First-principles data

Sc2AsTe (P63/mmc, no. 194) | HSE06 | volume of the unit cell (Z = 2): 180.8 Å³ | volume per atom: 22.60 Å³
VNi (Cmmm, no. 65) | SevenNet-l3i5 (machine-learned potential) | volume of the unit cell: 95.44 Å³ | number of formula units Z: 4
CaMgSi2P4 (I-4, no. 82) | r²SCAN | volume of the unit cell (Z = 2): 338.8 Å³
Y5MgAu6 (Immm, no. 71) | r²SCAN | volume of the unit cell (24 atoms): 535.7 Å³ | volume per atom: 22.32 Å³
CuAl2O4 (P42/mcm, no. 132) | r2SCAN+U | volume of the unit cell: 163.2 Å³ | number of atoms in the cell: 14 | volume per atom: 11.66 Å³
MnCoHfSi2 (I-4m2) | SOGGA | volume of the unit cell: 132.8 Å³ | number of formula units Z: 2
CaCd2N2 (P-3m1, no. 164) | r²SCAN | volume of the unit cell (5 atoms): 76.85 Å³ | volume per atom: 15.37 Å³
Hf4TiC5 (Immm, no. 71) | PET-OMat-S (machine-learned potential) | volume of the unit cell: 242.0 Å³ | number of atoms in the cell: 20
CuHg2BS4 (I-4, no. 82) | vdW-DF-cx+U | volume of the unit cell: 305.3 Å³ | number of atoms in the cell: 16
Ba2AgTaO5 (Cmcm) | r²SCAN | volume of the unit cell (36 atoms): 573.5 Å³
Y2Fe2In (P2/m, no. 10) | r2SCAN+rVV10 | volume of the unit cell (Z = 1): 102.3 Å³
hexagonal diamond Si (P63/mmc, no. 194) | r²SCAN | volume of the unit cell: 80.66 Å³ | number of atoms in the cell: 4 | volume per atom: 20.16 Å³
Ca2SO (P4/mmm, no. 123) | PBEsol | volume of the unit cell (4 atoms): 73.67 Å³ | volume per atom: 18.42 Å³
Ta3Hg (Pm-3n) | r²SCAN | volume of the unit cell: 147.0 Å³ | number of atoms in the cell: 8 | volume per atom: 18.38 Å³
ZrIr4Zn2Ge (P4/mmm, no. 123) | r²SCAN | volume of the unit cell (8 atoms): 117.2 Å³
TlMnVF6 (P321, no. 150) | PBE+U | volume of the unit cell: 411.2 Å³ | number of atoms in the cell: 27